Simulation summary

1. Fm-3m Ni(100) on P4/nmm PrOCl(001): r²SCAN+rVV10 minimum distance across the interface d_min 2.35 angstrom, interface dipole potential step ΔV 0.72 eV
2. Fm-3m LaMg3 (111) grown on P-3m1 La2O2Se (0001): r²SCAN+rVV10 minimum distance across the interface d_min 2.03 angstrom, interface dipole potential step ΔV 1.50 eV
3. Fd-3m Ge (111) grown on P-3m1 Sm2O2S (0001): r²SCAN+rVV10 minimum distance across the interface d_min 2.99 angstrom
4. I4/mmm TiAl3(101) on P-31m InSiTe3(0001): r²SCAN+rVV10 minimum distance across the interface d_min 2.54 angstrom, interface dipole potential step ΔV -0.12 eV
5. R-3m Bi3Se4 (0001) grown on P4_2/mnm SnO2 (101): r²SCAN+rVV10 minimum distance across the interface d_min 2.12 angstrom, interface dipole potential step ΔV -1.18 eV
6. Fm-3m TbTe (100) grown on Cmcm TiSi2 (010): r²SCAN+rVV10 minimum distance across the interface d_min 2.80 angstrom
7. Pm-3n W (100) grown on Pa-3 MgTe2 (100): r²SCAN+rVV10 minimum distance across the interface d_min 2.73 angstrom, interface dipole potential step ΔV -0.797 eV
8. R32 Ni3S2 (01-12) grown on P2_1/c Pd7Se2 (001): r²SCAN+rVV10 minimum distance across the interface d_min 2.28 angstrom
9. Pm-3m Fe4N (110) grown on P-43m Cu3VS4 (110): r²SCAN+rVV10 minimum distance across the interface d_min 2.21 angstrom, interface dipole potential step ΔV -1.22 eV
10. Fm-3m YH2 (111) grown on Pmn2_1 Cu2HgSiSe4 (110): r²SCAN+rVV10 minimum distance across the interface d_min 2.75 angstrom, interface dipole potential step ΔV -1.63 eV
11. P6_3/mmc Zn (0001) grown on F-43m BeS (110), lattice match 3: r²SCAN+rVV10 minimum distance across the interface d_min 2.91 angstrom, interface dipole potential step ΔV 0.180 eV
12. P3_121 GeO2 (10-10) grown on Cmcm Ta3N5 (001), lattice match 2: r²SCAN+rVV10 minimum distance across the interface d_min 1.81 angstrom
13. I4/mcm Mo5Ge3(110) on Fd-3m Si(111): r²SCAN+rVV10 minimum distance across the interface d_min 2.33 angstrom
14. Im-3m Mo(100) on Fm-3m PbTe(100): r²SCAN+rVV10 minimum distance across the interface d_min 2.86 angstrom
15. Fm-3m YSb(100) on P-4m2 InGaP2(100) [zincblende (110)]: r²SCAN+rVV10 minimum distance across the interface d_min 2.58 angstrom, interface dipole potential step ΔV -0.589 eV
16. R-3c Zr3O (0001) grown on R-3m Bi2Te3 (0001): r²SCAN+rVV10 minimum distance across the interface d_min 2.82 angstrom